Within r²SCAN, Pd4InGe (Pmc2_1, No. 26) is found to have a total spin moment of 0.00 μB/formula unit.